Simulation summary

LiMn4Ir2Pt5 (space group P4/mmm) / r²SCAN / net moment 0.00 μB/formula unit
hexagonal BaVSe3 (space group P63/mmc) / GGA-PBE / net moment 0.84 μB/formula unit